First-principles data

[DFT (r2SCAN)] HfZr2Pd9 (space group P4/mmm, no. 123): cell volume (12 atoms) = 190.9 Å³
[r²SCAN+rVV10] PbInSeBr (space group R3m): cell volume (hexagonal axes) = 379.8 Å³, number of atoms in the cell = 12
[DFT (r2SCAN)] Pb3Hg3SeS5 (space group Cm): cell volume = 671.6 Å³, number of atoms in the cell = 24
[r²SCAN+rVV10] AuInZrTe3 (space group Cmcm, no. 63): cell volume (Z = 4) = 663.6 Å³